First-principles data

NaLiNbBr6 in #163 by r2SCAN+rVV10 => width of the fully spin-polarized energy window below the VBM 1.76 eV, opposite-spin CBM relative to the overall CBM 0.47 eV
BaCrF4 in #12 by r2SCAN+U => width of the fully spin-polarized energy window below the VBM 3.60 eV, opposite-spin CBM relative to the overall CBM 0.30 eV
EuAt2·2H2O in #15 by r²SCAN => width of the fully spin-polarized energy window below the VBM 1.59 eV, opposite-spin CBM relative to the overall CBM 0.26 eV
AlReCl8 in #63 by r2SCAN+rVV10 => width of the fully spin-polarized energy window below the VBM 1.25 eV, opposite-spin CBM relative to the overall CBM 0.60 eV